Calculated properties

With r2SCAN meta-GGA, we obtain for AgNbS2 (P63/mmc) a conventional cell volume (8 atoms) of 141.3 Å³.
Calculations on AlPS4 (P222) with r²SCAN+rVV10 yield a unit cell volume (Z = 2) of 302.6 Å³ and a volume per atom of 25.22 Å³.
Calculations on Au (Im-3m) with DFT (PBEsol) yield a unit-cell volume (2 atoms) of 34.02 Å³ and a volume per atom of 17.01 Å³.
Calculations on CaMnCuC (P4/nmm) with r2SCAN meta-GGA yield a unit-cell volume of 118.4 Å³ and a number of formula units Z of 2.
Calculations on Sc7In8TiSe16 (C2/m) with HSEsol yield a volume of the conventional unit cell of 1566 Å³, a number of atoms in the cell of 64 and a volume per atom of 24.47 Å³.
With DFT (PBEsol), we obtain for ScAu2Ga7 (I4/mmm) a unit cell volume (Z = 2) of 358.8 Å³ and a volume per atom of 17.94 Å³.
With r²SCAN+U, we obtain for Na2Ca3V2F12 (C2/m) a unit cell volume of 521.4 Å³ and a number of atoms in the cell of 38.
Calculations on Gadox (Gd2O2S) with DFT (PBEsol) yield a unit-cell volume (Z = 1) of 83.36 Å³ and a volume per atom of 16.67 Å³.